Calculated properties

Calculations on Sr₆YRh(BO₃)₆ (R3̄, #148) with r2SCAN yield an avg. Bader vol. (Sr) of 16.2 Å^3, an avg. Bader vol. (Y) of 12.3 Å^3, an avg. Bader vol. (Rh) of 12.2 Å^3, an avg. Bader vol. (B) of 1.5 Å^3 and an avg. Bader vol. (O) of 14.6 Å^3.
With r2SCAN, we obtain for Zn₂(SO₃)(SO₄) (P1̄, #2) (at T = 300 K) a cubic anharmonic force as a percentage of the harmonic force at classical thermal displacements of 13, a percent 4-phonon contribution to τ⁻¹ of heat-carrying phonons of 23 and a tunnelling contribution as a percentage of thermal conductivity of 24.
With r2SCAN with HSE06 band edges, we obtain for the Vac_O defect in antimony trisulfate (P2₁/c, #14) (4e position (0.21, 0.06, 0.07), grown under conditions most conducive to this defect) (remark: further charges may be stable) an E_f(q = +2, EF = E_VBM) of -2.96 eV, an E_f(q = +1, EF = E_VBM) of -0.63 eV and an E_f(q = 0, EF = E_VBM) of 0.78 eV.
Calculations on PdSnS (Pca2₁, #29) (at T = 600 K) with r2SCAN yield a frequency ω at which the normalized cumulative κL of 100 nm grains reaches 50% of 61 cm^-1 and a frequency ω at which the normalized cumulative κL of 100 nm grains reaches 90% of 107 cm^-1.
With r2SCAN, we obtain for CsCuS (Cmcm) (+1.2% uniaxial strain along [010]) a d_max from S to its first coordination shell of 2.148 angstrom and an avg. transverse strain εT of -0.412 %.
With rev-vdW-DF2, we obtain for AsOF (P2₁, #4) (ε_biax = +1% in the (010) plane) an atomic volume of 16.7 Å³/atom.
Calculations on Sc₅Ge₃ (P6₃/mcm, #193) (at T = 600 K) with r2SCAN (remark: metallic, and in good metals electrons carry most of the heat; by r2SCAN, their part is 8.5 W/(m K) at 300 K; the lattice part leaves out scattering by electrons, so may be too high) yield a lattice thermal conductivity (kL) of 3.5 W/m·K, a lattice thermal conductivity κ_pure of isotopically pure material of 3.5 W/m·K, a phonon thermal conductivity for a grain size of 100 nm of 2.8 W/m·K, a lattice thermal diffusivity αL of 1.7 mm²/s, a volumetric heat capacity at constant volume of 2.02 MJ/(m³ K) and a heat-capacity-weighted phonon–phonon linewidth in per cent of frequency of 1.5.
With r2SCAN + spin-orbit coupling, we obtain for n-type carriers in Ca₂GeSiN₄ (I4̄, #82) a peak relaxation-time-normalized power factor at 300 K of 24 ×10¹⁰ W/(m K² s), a peak relaxation-time-normalized power factor at 600 K of 41 ×10¹⁰ W/(m K² s) and a peak relaxation-time-normalized power factor at 900 K of 47 ×10¹⁰ W/(m K² s).